r2SCAN run on ordered W0.75Mo0.25O3 (Pmm2), (010) plane strained biaxially by +1% finished: lattice constant a = 5.364 Å, b-axis lattice constant = 10.54 Å, length of lattice vector c = 4.019 Å, ρ = 6.134 g/cc, mean nearest-neighbour (NN) spacing = 1.820 Å, smallest first-neighbour distance of molybdenum = 1.707 Å